DFT results

Compound; Symmetry; Functional; Result
ordered Nb3In0.25Ga0.75; No. 47; r²SCAN; "Nb 4d orbital occupancy per atom 4.2; DOS-weighted average of E − EF over occupied Nb 4d states -1.86 eV; In 5s orbital occupancy per atom 1.0; DOS-weighted average of E − EF over occupied In 5s states -6.55 eV; In 5p orbital occupancy per atom 2.3; DOS-weighted average of E − EF over occupied In 5p states -2.63 eV"
ZnAuSrGe2; No. 119; r²SCAN; "Ge 4p orbital occupancy per atom 3.6; DOS-weighted average of E − EF over occupied Ge 4p states -3.22 eV"